Task: estimate the r2SCAN meta-GGA result for CuS3Y4 (Cmmm).
Answer: B_0 85 GPa

Q: What does DFT (PBEsol) give for marcasite-type FeSe2 (Pnnm)?
A: The B_0 is 139 GPa.
Experiment gives it a bulk modulus of 114.1 GPa (marcasite, single crystal, 298 K, third-order Birch-Murnaghan fit, K0' fixed at 4.6, single-crystal X-ray diffraction).

Task: estimate the r2SCAN meta-GGA result for Ni4CoFeS8 (F-43m).
Answer: B_0 87 GPa

Task: estimate the HSE06 hybrid DFT result for AuPt2Sn (P4/mmm).
Answer: B_0 189 GPa

Q: What does r2SCAN meta-GGA give for F6GeTi (P213)?
A: The B_0 is 7 GPa.

Task: estimate the r2SCAN meta-GGA result for InMg3Pt2 (Fd-3m).
Answer: B_0 94 GPa

Task: estimate the HSE06 hybrid DFT result for GaB2P2Sb (P3m1).
Answer: B_0 112 GPa

Q: What does DFT (PBEsol) give for AlLaOPt (P4/nmm)?
A: The B_0 is 77 GPa.